Calculated properties

Dion–Jacobson Nb2LaRbO7 (space group No. 74); DFT (r2SCAN); r2SCAN gap without the coupling 2.42 eV
ZnIn2Se4 (space group P3m1); DFT (r2SCAN); r2SCAN gap without the coupling 0.32 eV [expt.: ZnIn2Se4 (defect chalcopyrite, I-4): band gap 1.82 eV (photoelectric)]
RbTlS3 (space group P21); DFT (r2SCAN); r2SCAN gap without the coupling 1.24 eV
BaCaPBr (space group R3m); DFT (r2SCAN); r2SCAN gap without the coupling 1.65 eV
C5H11O6P (space group P-1); DFT (r2SCAN); r2SCAN gap without the coupling 5.93 eV
Na2Si2S5 (space group Cmcm); DFT (r2SCAN); r2SCAN gap without the coupling 3.95 eV
Sc2Se3 (scandium(III) selenide) (space group No. 15); DFT (r2SCAN); r2SCAN gap without the coupling 0.93 eV [expt.: Sc2Se3 (Fddd): band gap 2.13 eV]
rosenhahnite (Ca3Si3O10H2); DFT (r2SCAN); r2SCAN gap without the coupling 5.53 eV